| Compound | Symmetry | System | Theory | Result |
|---|---|---|---|---|
| BiSiTe3 | #148 | H_i, under the most favorable growth conditions for the defect | r²SCAN+rVV10 with HSE06 band edges | ΔH_f (E_F = E_VBM + E_g/2) 1.49 eV |
| Hf-Zr-Pd compound HfZrPd | #107 | - | r²SCAN | ΔH_f -0.51 eV per atom |